Formula	Space group	System	Functional	Result
3R-CuLaO2	-	neutral O monovacancy, calculated in a cell of 32 atoms	PBE	average nearest-neighbor outward relaxation at the defect site -0.267 Å; greatest distance moved by any host atom 0.267 Å
monoclinic Bi2Ni	C2/m	(001) surface, 16.4 Å thick film	LDA	electronic density of states near the Fermi level (within about 0.2 eV) 0.548 states/eV per atom